Computed values

With HSE03, we obtain for layered hexagonal MgMoN2 a calculated smallest direct gap of 2.196 eV.
Calculations on Ca3Au4Zn2In2 [P-3m1] with r2SCAN meta-GGA yield an interband ε2 (0.5 eV) of 58, an interband ε2 (0.75 eV) of 50, an interband ε2 (1 eV) of 30, an interband ε2 (1.25 eV) of 14, an interband ε2 (1.5 eV) of 17 and an interband ε2 (2 eV) of 15.
Calculations on Hf2ZrS4Te2 [P3m1] with rev-vdW-DF2 yield a density of states within about 0.2 eV of the Fermi level of 0.267 states/eV per atom.
With r²SCAN+rVV10, we obtain for C14H8Br2 [P21] an elastic constant (C46) of 1.8 GPa.
Calculations on the (01-11) surface of δ-Pd2Al3 [P-3m1] with r²SCAN+rVV10 yield a work function of 4.47 eV.
Calculations on free holes in Ba2NdBiO6 [C2/m] with r²SCAN with spin–orbit coupling yield a Seebeck coefficient at 600 K (doping 1e+18 per cm³) of 840 μV/K, a Seebeck coefficient at 600 K (doping 1e+19 per cm³) of 642 μV/K, a Seebeck coefficient at 600 K (doping 1e+20 per cm³) of 444 μV/K and a Seebeck coefficient at 600 K (doping 1e+21 per cm³) of 249 μV/K.
Calculations on Fe3Rh12Pt [P4/mmm] with r2SCAN meta-GGA yield a states at the Fermi level of 1.01 per eV per atom.
Calculations on α-NiS [P63/mmc] with HSE06 hybrid DFT yield a calculated least direct gap of 2.56 eV.
With r²SCAN+rVV10, we obtain for B2 CsI a distance to the next valence band of 0.00 eV.
Calculations on LaLuNb2S8 [I-4] with DFT (PBEsol) yield a hole mass (harmonic mean over directions) of 0.820 m_e and a highest zone-centre vibration of the computed cell of 412.7 cm⁻¹.
Calculations on Li2HfI6 [R-3] with r²SCAN+rVV10 yield a volume of 33.8 Å³/atom.
Calculations on ZnIn2GeO6 [P4/mmm] with MACE-MPA-0 (machine-learned potential) yield a formation energy of -1.12 eV/atom.